formula, symmetry, functional, result
RbV7O16, P1, r2SCAN, cell volume V (24 atoms) 340.3 Å³; volume per atom 14.18 Å³
ZrCu₂Ga, Fm3̄m, optB88-vdW, cell volume (16 atoms) 240.8 Å³
Ga₂SbP, P4̄m2, SCAN, cell volume 96.92 Å³; number of formula units Z 1
AlB₆Sb₇, R3, PET-OMat-S (machine-learned potential), cell volume V (hexagonal axes) 834.1 Å³; number of formula units Z 3
Cs2AuCl, Fm-3m, PBEsol, conventional cell volume 561.3 Å³; number of atoms in the cell 16
gamma-CuTi-type TiAg, -, EAM (force field), unit-cell volume (Z = 2) 70.80 Å³
Sn11C, P3m1, optB88-vdW, volume of the conventional unit cell (Z = 1) 397.1 Å³
monoclinic GeP, C2/m, r²SCAN+rVV10, cell volume V (Z = 12) 513.1 Å³